{"compound": "tetragonal In₂BPAs₂", "space_group": "I-4m2", "method": "PBEsol", "crystal density [g/cm³]": 5.332, "average nearest-neighbor distance ⟨d_NN⟩ [Å]": 2.358, "unit-cell parameter a [Å]": 3.874, "lattice parameter c [Å]": 17.49, "average B-site bond length (4 nearest neighbors) [Å]": 2.220}
{"compound": "RaVF6", "space_group": "R-3m", "method": "r2SCAN+U", "crystal density [g/cm³]": 5.45, "formation energy with respect to competing phases [meV per atom]": -146}
{"compound": "ScF3", "space_group": "Fd-3m", "method": "PBE", "crystal density [g/cm³]": 2.06, "formation energy with respect to competing phases [meV per atom]": 24, "E_coh [eV/atom]": 5.84, "experimental value": "ScF3 (Pm-3m): cohesive energy = 5.86 eV per atom (heats of formation); ScF3 (rhombohedral): density = 2.5 g/cm³"}
{"compound": "rhombohedral SrLaCoFeO₆", "space_group": "R3", "method": "r2SCAN", "crystal density [g/cm³]": 6.44, "formation energy with respect to competing phases [meV per atom]": 11, "E_coh [eV/atom]": 5.63, "DOS(E_F) [per eV per atom]": 0.08}
{"compound": "tetragonal ScFeGa₅", "space_group": "P4/mmm", "method": "r2SCAN", "crystal density [g/cm³]": 6.58, "E_coh [eV/atom]": 3.63, "DOS(E_F) [per eV per atom]": 0.256}
{"compound": "hexagonal CaBi", "space_group": "P6₃/mmc", "system": "spin-paired calculation", "method": "r2SCAN", "crystal density [g/cm³]": 6.03, "E_coh [eV/atom]": 3.12, "DOS(E_F) [per eV per atom]": 0.04}
{"compound": "TiFeOsSi", "space_group": "P3m1", "method": "r2SCAN", "crystal density [g/cm³]": 10.70, "formation energy with respect to competing phases [meV per atom]": 48, "E_coh [eV/atom]": 6.12}
{"compound": "Rb2AgVSe4", "space_group": "Fddd", "method": "r2SCAN+rVV10", "crystal density [g/cm³]": 4.45, "formation energy with respect to competing phases [meV per atom]": -27, "E_coh [eV/atom]": 3.58}
{"compound": "rhombohedral Pt₂Te₃", "space_group": "R-3m", "system": "spin-paired calculation", "method": "optB86b-vdW", "crystal density [g/cm³]": 10.37, "DOS(E_F) [per eV per atom]": 0.315}
{"compound": "trigonal Mn₂UO₆", "space_group": "P-31m", "method": "r2SCAN+U", "crystal density [g/cm³]": 7.20, "DOS(E_F) [per eV per atom]": 0.322}
{"compound": "orthorhombic RbAgPO₄", "space_group": "Pccm", "method": "r2SCAN", "crystal density [g/cm³]": 3.72, "E_coh [eV/atom]": 4.39}
{"compound": "rhombohedral S₂O₂Cl₅", "space_group": "R3", "method": "r2SCAN+D4", "crystal density [g/cm³]": 2.07, "formation energy with respect to competing phases [meV per atom]": 144}
{"compound": "monoclinic HgPt₂I₆", "space_group": "C2/m", "method": "r2SCAN+rVV10", "crystal density [g/cm³]": 6.91, "formation energy with respect to competing phases [meV per atom]": 55, "E_coh [eV/atom]": 2.58}
{"compound": "trigonal KAuBr₂", "space_group": "P-3m1", "method": "PBE", "crystal density [g/cm³]": 5.393, "average nearest-neighbor distance ⟨d_NN⟩ [Å]": 3.045, "unit-cell parameter a [Å]": 4.420, "lattice parameter c [Å]": 7.204, "average Au-site bond length (6 nearest neighbors) [Å]": 2.956}
{"compound": "trigonal CdZnSSe", "space_group": "P3m1", "method": "PBEsol", "crystal density [g/cm³]": 5.104, "average nearest-neighbor distance ⟨d_NN⟩ [Å]": 2.441, "unit-cell parameter a [Å]": 4.015, "lattice parameter c [Å]": 6.729, "average Zn-site bond length (4 nearest neighbors) [Å]": 2.416}
{"compound": "monoclinic Sr₂LaOsO₆", "space_group": "P2₁/c", "method": "r2SCAN", "crystal density [g/cm³]": 6.74, "E_coh [eV/atom]": 5.92}
{"compound": "cubic LiRh", "space_group": "Pm-3m", "method": "r2SCAN", "crystal density [g/cm³]": 7.58, "E_coh [eV/atom]": 3.44, "DOS(E_F) [per eV per atom]": 0.894}
{"compound": "A15 Mo₃Al", "method": "r2SCAN", "crystal density [g/cm³]": 8.624, "average nearest-neighbor distance ⟨d_NN⟩ [Å]": 2.548, "unit-cell parameter a [Å]": 4.949, "average distance from Al to its 12 nearest neighbors [Å]": 2.767, "experimental value": "density = 8.619 g/cm³ (X-ray), a = 4.95 Å (A15)"}
{"compound": "orthorhombic AlSbSe₂S", "space_group": "Pnma", "method": "r2SCAN+rVV10", "crystal density [g/cm³]": 4.84, "formation energy with respect to competing phases [meV per atom]": 55, "E_coh [eV/atom]": 3.68}
{"compound": "tetragonal cupric oxide", "space_group": "P4₂/mmc", "method": "r2SCAN", "crystal density [g/cm³]": 6.14, "formation energy with respect to competing phases [meV per atom]": 9, "E_coh [eV/atom]": 4.13, "experimental value": "CuO (C2/c): density = 6.4 g/cm³ (293 to 298 K), cohesive energy = 744.8 kJ/mol (298 K)"}
{"compound": "orthorhombic Cs₃BaF₅", "space_group": "Amm2", "method": "r2SCAN", "crystal density [g/cm³]": 4.54, "E_coh [eV/atom]": 4.15}
{"compound": "CuCdO2", "space_group": "C2", "method": "r2SCAN", "crystal density [g/cm³]": 7.12, "E_coh [eV/atom]": 3.58}
{"compound": "trigonal lithium strontium orthosilicate", "space_group": "P3₁21", "method": "r2SCAN", "crystal density [g/cm³]": 3.56, "formation energy with respect to competing phases [meV per atom]": -20, "E_coh [eV/atom]": 5.52}
{"compound": "cubic LiCo₂Ge", "space_group": "Fm-3m", "method": "r2SCAN", "crystal density [g/cm³]": 7.71, "formation energy with respect to competing phases [meV per atom]": 95, "E_coh [eV/atom]": 3.80, "DOS(E_F) [per eV per atom]": 0.37}